At the r²SCAN level, Fe4Co3Al (R-3m) shows a total spin moment of 15.37 μB/formula unit.
At the GGA-PBE level, hexagonal Ni3Sn shows a net magnetic moment per formula unit of 0.00 μB.
At the r²SCAN level, LiGe (P4/mmm) shows a total magnetic moment of 0.00 μB/formula unit.
According to r²SCAN, CsF2 (I4/mmm) has a net moment of 0.00 μB per formula unit.
At the HSE level, Eu3ScPt4 (P4/mmm) (remark: another spin order may be lower) shows a magnetic moment of 21.19 μB per formula unit.
According to r²SCAN+rVV10, UB6O12 (R-3) has a net magnetic moment per formula unit of 0.00 μB.
At the r²SCAN level, LiAlSnO4 (Imma) shows a magnetic moment of 0.00 μB/formula unit.
At the r²SCAN level, Pd6SnTe2 (I4mm) shows a magnetic moment of 0.00 μB per formula unit.
At the r²SCAN level, SrCaLu2O5 (P21/m) shows a net moment of 0.00 μB/formula unit.
At the r²SCAN level, Sc2CO (R-3m) shows a magnetic moment of 0.00 μB/formula unit.
According to r²SCAN+U, MnBr2 (P-1) has a total magnetic moment of 1.67 μB per formula unit.
At the PBE+U level, LiMn3Co4O12 (Im-3) (remark: another spin order may be lower) shows a net moment of 18.0 μB/formula unit.
According to LDA, Gd2Mg3Tl3 (Fmmm) has a net magnetic moment of 0.00 μB per formula unit.
According to r²SCAN0, ScTaSi2O8 (I-4m2) has a net magnetic moment of 0.00 μB per formula unit.
At the r²SCAN level, PdCrTe3 (R-3) shows a total magnetic moment of 0.00 μB/formula unit.
According to r²SCAN+rVV10, TaNb5Te12 (C2/m) has a net moment of 0.02 μB/formula unit.
According to r²SCAN, CoRh2Ga4 (R-3m) has a net magnetic moment per formula unit of 0.00 μB.
At the GGA-PBEsol level, Be2Ga2O5 (Ima2) shows a magnetic moment of 0.00 μB/formula unit.
According to r²SCAN+rVV10, ThMo2Ge2C (P4/mmm) has a magnetic moment of 0.00 μB/formula unit.
At the r²SCAN+rVV10 level, NaSiBO4 (R3c) shows a total magnetic moment of 0.00 μB/formula unit.
At the r²SCAN+rVV10 level, SrHgHf2O6 (Imm2) shows a net magnetic moment of 0.00 μB per formula unit.
According to r²SCAN, Cr3Ge (Pm-3n) has a total magnetic moment of 0.00 μB per formula unit.
At the r²SCAN level, LiCo3C (Pm-3m) shows a total spin moment of 4.57 μB per formula unit.
At the r²SCAN+rVV10 level, LiSH (Pcca) shows a net magnetic moment of 0.00 μB per formula unit.